{"formula": "Ti2AgAl", "sg": "P4/mmm", "xc": "r2SCAN meta-GGA", "nearest-neighbour bond length d(Ag–Al) [Å]": 2.79, "minimum Ti–Ti interatomic distance [Å]": 2.79}
{"formula": "RbBi3S5", "sg": "Pnma", "xc": "r²SCAN+rVV10", "nearest-neighbour bond length d(Bi–S) [Å]": 2.61, "nearest-neighbour bond length d(Rb–S) [Å]": 3.26}
{"formula": "Cs2Ag2UTe4", "sg": "C2/m", "xc": "r²SCAN+rVV10", "nearest-neighbour bond length d(Ag–Te) [Å]": 2.81, "nearest-neighbour bond length d(U–Te) [Å]": 3.06, "nearest-neighbour bond length d(Cs–Te) [Å]": 3.77}
{"formula": "NbMoSe4", "sg": "P-6m2", "xc": "r²SCAN+rVV10", "nearest-neighbour bond length d(Mo–Se) [Å]": 2.55, "nearest-neighbour bond length d(Nb–Se) [Å]": 2.59}